Crystal  Space group  Case  Method  Result
monoclinic Fe5Ru  C2/m, #12  -  r2SCAN+rVV10  density of states within about 0.2 eV of the Fermi energy 0.724 states/eV per atom; DOS spin polarization near E_F -16.27 %; largest atomic spin magnetic moment 2.841 μ_B
trigonal CHfNbSn  P-3m1, #164  (11-20) slab, 4.9 Å film  HSE  density of states within about 0.2 eV of the Fermi energy 0.440 states/eV per atom